According to r²SCAN+SOC, triclinic BaAg2SiTe3Se (P1) (remark: The undoped crystal's own electrons and holes change the coefficient by 10 μV/K or more up to 10¹⁹ per cm³ at 600 K and up to 10¹⁹ at 900 K, and the second set's often at heavier doping and lower temperature too. Those values hang on the gap, and on giving electrons and holes the same relaxation time. r2SCAN usually makes a gap too narrow. HSE06 gives these bands a gap of 0.55 eV) has an undoped Seebeck coefficient α at 300 K (scattering rate ∝ DOS) of 127 μV/K, an undoped Seebeck coefficient α at 600 K (scattering rate ∝ DOS) of 75 μV/K and an undoped Seebeck coefficient α at 900 K (scattering rate ∝ DOS) of 61 μV/K.
At the r²SCAN level, tetragonal Sc-Zr-Au-In compound ScZrAuIn (P4mm) shows a modulus of rigidity (G) of 39.1 GPa, a Young's modulus E of 104 GPa, a Poisson's ratio of 0.33, a ρ_calc of 8.96 g cm⁻³, a modulus of hydrostatic compression of 100 GPa and a universal elastic anisotropy index of 1.2.
At the r²SCAN level, a (010) slab of orthorhombic Ta2TeS3 (Imm2) shows a γ_surf of 0.04 J/m2.
At the r²SCAN level, hexagonal Sc-Zr-Mn-Bi compound Sc3Zr3MnBi2 (P-62m) shows an average Bader volume per Sc atom of 13.9 Å3, an average Bader volume per Zr atom of 21.1 Å3, an average Bader volume per Mn atom of 28.5 Å3 and an average Bader volume per Bi atom of 38.8 Å3.
At the PBEsol level, theta-TaN (P-6m2) (-1.5% isotropic strain within the (10-10) plane) shows a DOS within ~0.2 eV of EF of 0.033 states/eV per atom, a strain energy per atom of 12.68 meV/atom and an avg. in-plane stress (+ = tension) of -13.14 GPa.
According to LDA, cubic Ne (Pm-3n) has an atomic volume of 15.0 Å3/atom.
At the r²SCAN+rVV10 level, monoclinic strontium aluminum antimonide (Sr3Al2Sb4) (C2/c) shows a C44 of 19.7 GPa, a C55 of 20.0 GPa, a C66 of 24.2 GPa, a C15 of -0.6 GPa, a C25 of 2.9 GPa and a C35 of -8.0 GPa.
According to HSE06+D3, monoclinic CdClI (P21/m) (uniaxial [001] strain of +3.6%, laterally clamped) (remark: doubtful) has a hole eff. mass (directional harmonic avg.) of 0.728 m0.
At the r²SCAN+rVV10 level, Suzuki-type Na6MgBr8 shows a Vzz(Na) of 0.181 ×10²¹ V/m², an EFG asymmetry (Na) of 0.61, a magnitude of the Na quadrupole coupling constant of 0.455 MHz, a highest NQR transition frequency for Na of 0.241 MHz and a Vzz(Mg) of 0.00 ×10²¹ V/m².
According to r²SCAN+rVV10, the Au(111) (Fm-3m)/Ca2Sn(001) (Pnma) interface (remark: this method failed a lab check: work of separation) has a W_sep of 1.89 J/m2.
According to r²SCAN, rhombohedral CsAsF6 (R-3) has a C11 of 29.9 GPa, a C12 of 8.9 GPa, a C13 of 5.7 GPa, a C33 of 36.6 GPa, a C44 of 2.6 GPa and a C14 of 0.6 GPa.
At the PBEsol level, monoclinic PbGe2Si5 (Cm) shows a bulk modulus K of 73 GPa.
According to PET-OMAD-S (machine-learned potential), tetragonal Zn-Zr-Ti compound Zn2ZrTi (P4mm) has a ΔHf of -0.16 eV per atom.
According to r²SCAN+rVV10, C12H36GaI3O6S6 (R-3) has an atomic volume of 11.4 Å3/atom.
At the r²SCAN+rVV10 with HSE06 band edges level, Sb(0001) on SrHfO3(001) (orthorhombic perovskite structure) shows a φBn of 2.19 eV.
According to r²SCAN, rhombohedral palladium selenide (Pd3Se8) (R-3) has an imaginary dielectric function ε2 (interband only) at 0.5 eV of 42, an imaginary dielectric function ε2 (interband only) at 0.75 eV of 27, an imaginary dielectric function ε2 (interband only) at 1 eV of 16, an imaginary dielectric function ε2 (interband only) at 1.25 eV of 15, an imaginary dielectric function ε2 (interband only) at 1.5 eV of 14 and an imaginary dielectric function ε2 (interband only) at 2 eV of 12.
According to r²SCAN+rVV10, tetragonal In2Te2Se (I41md) has a pressure shift rate of the highest-frequency vibrational mode of 6.1 cm-1/GPa, a γi of the highest-frequency mode of 0.42, a lowest Grüneisen parameter among modes from 50 cm-1 upward of -0.6 and a volumetric elastic modulus of 16 GPa.
According to r²SCAN+rVV10, Rb3KNa2Bi2 (P3m1) has a phonon free energy Fph(50 K) of 12 meV/atom, a phonon free energy Fph(100 K) of 2 meV/atom, a phonon free energy Fph(200 K) of -34 meV/atom, a phonon free energy Fph(298 K) of -82 meV/atom, a phonon free energy Fph(600 K) of -274 meV/atom and a phonon free energy Fph(1000 K) of -589 meV/atom.
According to HSE06, Sc2Rh4CuPtB2 (I4/mmm) has a computed bandgap energy of 0.00 eV.
According to r²SCAN+U, tetragonal manganese rhodium tin oxide (MnRhSnO6) (P42nm) has an absolute difference between majority- and minority-spin VBM energies of 0.30 eV and a conduction band edge splitting ΔEc between spin channels of 1.00 eV.
At the r²SCAN level, orthorhombic Sr-Y-Ga compound SrYGa (Pnma) shows an energy above the convex hull of 72 meV/atom, a crystal binding energy relative to isolated atoms of 3.36 eV per atom and a ρ_calc of 4.45 g cm⁻³.
At the r²SCAN+rVV10 with HSE06 band edges level, V_Hg in monoclinic mercury cadmium selenide (HgCd2Se3) (Cc) (Δμ at the growth limit of lowest defect ΔHf) (remark: further charges may be stable) shows a defect formation energy with EF halfway between the VBM and CBM of 1.82 eV.
At the r²SCAN+rVV10 level, the (110) surface of Cu2MgSnTe4 (I-42m) (ending in MgSnTe2 over Cu2Te2, from the bulk band edges) shows an E_vac − E_CBM of 4.71 eV.
According to r²SCAN+rVV10, trigonal rubidium platinum mercury hydride (Rb2PtHgH6) (P-3m1) has a NN Pt–H separation of 1.64 angstrom, a NN Rb–H separation of 2.88 angstrom and a NN Hg–H separation of 3.24 angstrom.